Calculated properties

Formula, Symmetry, Theory, Remark, Result
Pr2Co2SiC, Immm, DFT (PBE), 4f moments left out, magnetic moment per formula unit 0.00 μB
Ba₅Ir₆B₆, I4/mmm, r2SCAN+rVV10, -, net moment per formula unit 0.58 μB
Sc₃Ga₃Al, C2/m, r2SCAN meta-GGA, -, total magnetic moment 0.00 μB per formula unit
MgRh₂Bi, P4/nmm, DFT (PBEsol), -, net moment per formula unit 0.00 μB